DFT results

r2SCAN+rVV10 run on Al₃Sc(111) on RuO₂(110) (rutile type) finished: interlayer distance at the interface = 0.69 Å
r2SCAN+rVV10 run on Cu(111) on Hf-ended SrHfO3(101) (orthorhombic perovskite structure) finished: interlayer distance at the interface = 2.21 Å
r2SCAN+rVV10 run on Pb(111) on Ca-ended CaZrO₃(010) (orthorhombic perovskite type) finished: interlayer distance at the interface = 2.87 Å
r2SCAN+rVV10 run on Ir(111) on PbWO4(101) (scheelite structure) finished: interlayer distance at the interface = 2.22 Å
r2SCAN+rVV10 run on Pd(111) on LiF(001) (rock salt type) finished: interlayer distance at the interface = 2.77 Å
r2SCAN+rVV10 run on Ni(001) on ZrO₂(111) (baddeleyite structure) finished: interlayer distance at the interface = 1.43 Å
r2SCAN+rVV10 run on CuAu(101) on C(111) (diamond structure) finished: interlayer distance at the interface = 2.21 Å
r2SCAN+rVV10 run on Co(0001) on Ga₂O₃(100) (β-gallia structure) finished: interlayer distance at the interface = 2.24 Å